Calculated properties

## CdGe3C2 (P3m1), at 5 GPa
DFT-LDA results
lowest optical phonon at the zone centre (negative if imaginary): 63.49 cm⁻¹

## TlPbGaF$_{6}$ (P3, #143)
r2SCAN meta-GGA results
lowest optical phonon at the zone centre (negative if imaginary): 57.84 cm⁻¹
mean electronic relative permittivity: 2.892
long-wavelength refractive index (mean over directions): 1.701
birefringence (extraordinary less ordinary index): -0.064

## MgZrIrGa (F-43m, #216)
SG4 results
lowest optical phonon at the zone centre (negative if imaginary): 139.5 cm⁻¹
birefringence (extraordinary less ordinary index): 0.000

## open-framework silicon (Si24) (Cmcm, #63), strained +2.25% in shear between [010] and [001]
spline MEAM (force field) results
lowest optical phonon at the zone centre (negative if imaginary): 67.78 cm⁻¹

## AsTe (I4/mmm, #139)
HSEsol results
lowest optical phonon at the zone centre (negative if imaginary): 21.95 cm⁻¹

## Tl$_{4}$IrO$_{4}$ (C2/m, #12)
DFT (PBEsol) results
lowest optical phonon at the zone centre (negative if imaginary): 43.36 cm⁻¹

## AlVO$_{4}$ (aluminium vanadate) (F-43m, #216), under biaxial strain of +2% in the (001) plane
DFT-LDA results
lowest optical phonon at the zone centre (negative if imaginary): 18.40 cm⁻¹

## Be2CdHgSe4 (I-42m)
PET-OMAD-S (machine-learned potential) results
lowest optical phonon at the zone centre (negative if imaginary): 53.52 cm⁻¹

## Sn3PtS7Te (R3m)
rev-vdW-DF2 results
lowest optical phonon at the zone centre (negative if imaginary): 57.71 cm⁻¹

## Ru$_{3}$Ga (Fm-3m, #225)
HSE06 hybrid DFT results
lowest optical phonon at the zone centre (negative if imaginary): 138.5 cm⁻¹

## AuCu$_{2}$InSn$_{4}$ (P-3m1, #164)
PET-OMAD-S (machine-learned potential) results
lowest optical phonon at the zone centre (negative if imaginary): 47.34 cm⁻¹

## rock-salt titanium monocarbide, uniaxial strain ∥ [001]: -1.5%
r2SCAN meta-GGA results
lowest optical phonon at the zone centre (negative if imaginary): 502.6 cm⁻¹
resistivity from phonons at 300 K (in the basal plane): 11.78 μΩ cm
resistivity from phonons at 300 K (along c): 10.94 μΩ cm
electron-phonon coupling constant λ: 0.205
electrons' mean free path at 300 K: 23.47 nm
measured: unstrained TiC (Fm-3m): resistivity = 50 μΩ cm (293 K, density 4.5 g/cm3); unstrained TiC (cubic, Fm-3m): resistivity = 52.5 μΩ cm

## CrAu$_{2}$Pd (P4/mmm, #123)
MACE-MPA-0 (machine-learned potential) results
lowest optical phonon at the zone centre (negative if imaginary): 85.53 cm⁻¹

## Ti$_{2}$Rh (I4/mmm, #139), under biaxial strain of -0.5% in the (100) plane
PET-MAD-S 1.6 (machine-learned potential) results
lowest optical phonon at the zone centre (negative if imaginary): 186.0 cm⁻¹

## Ag$_{4}$Al (Immm, #71), under 15 GPa pressure
GAM results
lowest optical phonon at the zone centre (negative if imaginary): 70.07 cm⁻¹

## Ni$_{3}$PdTl$_{8}$ (Pm-3m, #221)
DFT (PBEsol) results
lowest optical phonon at the zone centre (negative if imaginary): 31.92 cm⁻¹

## Fr$_{2}$Mn$_{2}$BrCl$_{5}$ (Amm2, #38)
HSE06 hybrid DFT results
remark: not the ground state
lowest optical phonon at the zone centre (negative if imaginary): 20.04 cm⁻¹

## LiInF$_{4}$ (Cmmm, #65)
DFT (PBEsol) results
lowest optical phonon at the zone centre (negative if imaginary): 56.80 cm⁻¹
mean electronic relative permittivity: 2.331
long-wavelength refractive index (mean over directions): 1.527

## CuIn$_{3}$Sb$_{2}$Te$_{2}$ (P-4m2, #115)
DFT (PBEsol) results
lowest optical phonon at the zone centre (negative if imaginary): 33.07 cm⁻¹

## D022 NbNi$_{3}$, uniaxially strained by +1% along [110], zero transverse strain
DFT (PBEsol) results
lowest optical phonon at the zone centre (negative if imaginary): 180.5 cm⁻¹

## Cu$_{2}$GeSSe$_{2}$ (Imm2, #44)
DFT (PBEsol) results
lowest optical phonon at the zone centre (negative if imaginary): 52.27 cm⁻¹

## Cd2SnO4 (Pbam), +2.4% biaxial strain in the (100) plane, other dimensions held
MACE-MPA-0 (machine-learned potential) results
lowest optical phonon at the zone centre (negative if imaginary): 56.47 cm⁻¹

## CrGa$_{2}$S$_{4}$ (P-3m1, #164), under biaxial strain of -0.75% in the (0001) plane
rVV10 results
lowest optical phonon at the zone centre (negative if imaginary): 25.43 cm⁻¹

## CaBi$_{2}$O$_{6}$ (P-31m, #162)
r2SCAN meta-GGA results
lowest optical phonon at the zone centre (negative if imaginary): 74.29 cm⁻¹
mean lattice thermal conductivity at 300 K: 6.623 W/(m K)
lattice thermal conductivity across the c axis at 300 K: 8.086 W/(m K)
lattice thermal conductivity along the c axis at 300 K: 3.697 W/(m K)
mean lattice thermal conductivity at 300 K with a single isotope of each element: 6.648 W/(m K)